Calculated properties

- barium cyanamide (I4/mcm): r2SCAN+rVV10 cell volume 256.8 Å³, number of formula units Z 4
- HfSeH₂ (R3m): DFT-PBEsol cell volume V (hexagonal axes) 138.9 Å³, number of formula units Z 3
- hafnium monosilicide (Cmmm): MACE-MPA-0 (machine-learned potential) volume of the conventional unit cell (4 atoms) 71.59 Å³
- AcLaBa₂O₄I₂ (Amm2): MACE-MPA-0 (machine-learned potential) volume of the conventional unit cell 545.0 Å³, number of atoms in the cell 20, volume per atom 27.25 Å³